Calculated properties

According to GGA-PBEsol, Ag2BeS4Si [C2] (C2 ordering) has a V/N of 19 Å3/atom.